First-principles data

DFT (r2SCAN) run on Ca3Cu4Ga4 [I-43m] finished: number of electrons in occupied 3d states per Cu atom = 9.7, occupied Cu 3d band center relative to the Fermi level = -3.43 eV, number of electrons in occupied 4s states per Ga atom = 1.5, occupied Ga 4s band center relative to the Fermi level = -6.35 eV, number of electrons in occupied 4p states per Ga atom = 2.9, occupied Ga 4p band center relative to the Fermi level = -2.24 eV
DFT (r2SCAN) run on SrLu2O4 [Pnma] finished: c_v at 298 K = 0.291 J/g·K
r2SCAN with spin–orbit coupling run on AgCd2GaO4 [I-42m], electrons (remark: The undoped crystal's own electrons and holes change the coefficient by 10 μV/K or more up to 10¹⁹ per cm³ at 300 K, up to 10¹⁹ at 600 K and up to 10²⁰ at 900 K, and the second set's often at heavier doping and lower temperature too. Those values hang on the overlap, and on giving electrons and holes the same relaxation time. r2SCAN can close a real gap. HSE06 gives these bands a gap of 1.07 eV) finished: S (300 K, doping 1e+18 cm⁻³) = -51 μV/K, S (300 K, doping 1e+19 cm⁻³) = -59 μV/K, S (300 K, doping 1e+20 cm⁻³) = -29 μV/K
DFT (r2SCAN) run on Cu2Nb8O21 [C2/m] finished: centre wavenumber of the strongest Raman band = 559 1/cm, percentage of the total Raman spectral area in the strongest line = 22, scattering efficiency of the most intense Raman band = 8000 ×10⁻⁹ per cm per sr, total Raman scattering efficiency = 37000 ×10⁻⁹ per cm per sr, average electronic permittivity ε_el = 7.41